DFT-PBEsol predicts that NbB4 in P63/mmc has a softest optical mode frequency at q = 0 (negative if unstable) of 128.5 cm⁻¹, a mean linear thermal expansivity at room temperature of 4.948 ×10⁻⁶ K⁻¹, a macroscopic Grüneisen parameter at room temperature of 1.259, a C_p at room temperature of 77.70 J/(mol K) and an entropy at 298.15 K of 55.85 J/(mol K).
PET-OMAD-S (machine-learned potential) predicts that PtNiSi₄ in R3̄m has a softest optical mode frequency at q = 0 (negative if unstable) of 75.27 cm⁻¹, a mean linear thermal expansivity at room temperature of 11.33 ×10⁻⁶ K⁻¹, a macroscopic Grüneisen parameter at room temperature of 2.000, a C_p at room temperature of 134.40 J/(mol K) and an entropy at 298.15 K of 155.70 J/(mol K).
PET-OMAD-S (machine-learned potential) gives AlAs in P4₂/mnm a softest optical mode frequency at q = 0 (negative if unstable) of 30.60 cm⁻¹, a mean linear thermal expansivity at room temperature of 3.331 ×10⁻⁶ K⁻¹, a macroscopic Grüneisen parameter at room temperature of 0.396, a C_p at room temperature of 44.46 J/(mol K) and an entropy at 298.15 K of 57.72 J/(mol K). Experimentally, AlAs (F-43m) has a linear thermal expansion coefficient of 5.2 10⁻⁶/K (300 K) and a Grüneisen parameter of 0.66 (high-temperature value, thermal expansion). Experimentally, AlAs (cubic, F-43m) has a standard entropy of 60.2 J/(mol K) (298 K). Experimentally, AlAs (zincblende, F-43m) has a heat capacity of 45.8 J/(mol K) (single crystal).
DFT (r2SCAN) gives wurtzite MgTe in P6₃mc a softest optical mode frequency at q = 0 (negative if unstable) of 41.86 cm⁻¹, a mean linear thermal expansivity at room temperature of 5.065 ×10⁻⁶ K⁻¹, a linear thermal expansion coefficient perpendicular to the c axis at room temperature of 5.792 ×10⁻⁶ K⁻¹, a macroscopic Grüneisen parameter at room temperature of 0.498, a C_p at room temperature of 47.02 J/(mol K) and an entropy at 298.15 K of 75.76 J/(mol K). Measurements on it find a standard entropy of 74.5 J/(mol K) (hexagonal, 298 K).